| Formula | Symmetry | Functional | Remark | Result |
|---|---|---|---|---|
| Cu₃AgZn₂Si₂Te₈ | C2, monoclinic | PET-OMAD-S (machine-learned potential) | - | volume of the conventional unit cell (32 atoms) 861.1 Å³ |
| SrFeRuO₆ | P-31m, trigonal | DFT (PBEsol) | - | volume of the conventional unit cell (18 atoms) 232.5 Å³ |
| Ti₃BiN | Cmcm, orthorhombic | DFT (r2SCAN) | - | volume of the conventional unit cell 320.2 Å³; number of atoms in the cell 20; volume per atom 16.01 Å³ |
| B2 DyZn | - | DFT (r2SCAN) | - | volume of the conventional unit cell (2 atoms) 44.50 Å³ |
| kesterite-type copper zinc tin sulphide | - | DFT (PBE) | - | volume of the conventional unit cell (Z = 2) 327.2 Å³ |
| ZrO₂ (zirconium(IV) oxide) | C2/m, monoclinic | DFT (PBEsol) | - | volume of the conventional unit cell 352.3 Å³; number of atoms in the cell 24; volume per atom 14.68 Å³ |
| Hf₂MoCu | Fm-3m, cubic | PET-OMAD-S (machine-learned potential) | - | volume of the conventional unit cell 271.7 Å³; number of formula units Z 4; volume per atom 16.98 Å³ |
| Hf₄FeZn | P4/mmm, tetragonal | hybrid DFT (HSE06) | doubtful: a missing or small moment may come from starting with too little spin, or none | volume of the conventional unit cell 112.6 Å³; number of atoms in the cell 6 |
| brucite MDH | P-3m1, trigonal | DFT (r2SCAN) | - | volume of the conventional unit cell (5 atoms) 39.80 Å³ |
| EuNd₂Mn₁₁B₄ | P6/mmm, hexagonal | PBE+U | - | volume of the conventional unit cell 245.5 Å³; number of formula units Z 1 |
| ZrTi₅Pt₄Ni₂ | Pm, monoclinic | MACE-MPA-0 (machine-learned potential) | - | volume of the conventional unit cell (12 atoms) 192.8 Å³ |
| LuBiO₄ | P2/c, monoclinic | SevenNet-l3i5 (machine-learned potential) | doubtful | volume of the conventional unit cell 154.7 Å³; number of formula units Z 2; volume per atom 12.89 Å³ |
| SrRu2Ge2 | I4/mmm | optPBE-vdW | - | volume of the conventional unit cell 197.3 Å³; number of formula units Z 2 |
| B33 ZrNi | Cmcm | EAM (force field) | doubtful: it relaxed to a cell whose proportions differ from the given one's by over 8% | volume of the conventional unit cell (8 atoms) 126.7 Å³ |
| TiO₂ (titanium(IV) oxide) | P3₂21, trigonal | SevenNet-0+D3(BJ) (machine-learned potential) | - | volume of the conventional unit cell 151.5 Å³; number of atoms in the cell 9 |
| Eu(TeO3)Cl | Pnma | DFT (r2SCAN) | - | volume of the conventional unit cell 488.6 Å³; number of formula units Z 4 |
| NbWMo₄ | P-1, triclinic | hybrid DFT (HSE06) | - | volume of the conventional unit cell 94.94 Å³; number of atoms in the cell 6 |
| HfTi₂ | P6/mmm, hexagonal | DFT (r2SCAN) | - | volume of the conventional unit cell (Z = 1) 57.42 Å³; volume per atom 19.14 Å³ |
| RuFeNiSi₆ | Imm2, orthorhombic | MACE-MPA-0 (machine-learned potential) | - | volume of the conventional unit cell (Z = 2) 247.5 Å³ |
| SmAuSb₂ | P4/nmm, tetragonal | r²SCAN+rVV10 | - | volume of the conventional unit cell (Z = 2) 196.6 Å³ |
| IrZnGa | C2/c, monoclinic | r²SCAN+rVV10 | - | volume of the conventional unit cell 165.6 Å³; number of formula units Z 4 |
| Ba2Cu2FeF12 | P-1 | r²SCAN+U | - | volume of the conventional unit cell (17 atoms) 225.9 Å³; volume per atom 13.29 Å³ |
| Lu₄SnN₂S | P-6m2, hexagonal | DFT (r2SCAN) | - | volume of the conventional unit cell (Z = 1) 140.9 Å³ |
| Mn₃Sn | P6₃/mmc, hexagonal | r²SCAN+rVV10 | - | volume of the conventional unit cell 130.4 Å³; number of atoms in the cell 8; volume per atom 16.30 Å³ |
| BaMnO3 | P63cm | DFT (r2SCAN) | - | volume of the conventional unit cell (30 atoms) 408.6 Å³; volume per atom 13.62 Å³ |
| ZnSn3O4 | P4mm | rVV10 | - | volume of the conventional unit cell 145.0 Å³; number of formula units Z 1; volume per atom 18.12 Å³ |
| MgCe6Sn | P4/mmm | DFT (r2SCAN) | doubtful | volume of the conventional unit cell 229.3 Å³; number of atoms in the cell 8 |
| BaNi₂Al | Pmmn, orthorhombic | DFT (r2SCAN) | - | volume of the conventional unit cell (Z = 2) 170.2 Å³ |
| Cs₃AgAuI | C2/c, monoclinic | DFT (r2SCAN) | - | volume of the conventional unit cell (Z = 4) 1302 Å³ |
| cubic BAs | F-43m | hybrid DFT (HSE06) | - | volume of the conventional unit cell (Z = 4) 108.6 Å³ |
| A-type lanthanum sesquioxide | - | MACE-MPA-0 (machine-learned potential) | - | volume of the conventional unit cell (5 atoms) 82.56 Å³; volume per atom 16.51 Å³ |
| Rb₂YUSe₄ | P2/m, monoclinic | r²SCAN+rVV10 | - | volume of the conventional unit cell 249.4 Å³; number of formula units Z 1; volume per atom 31.18 Å³ |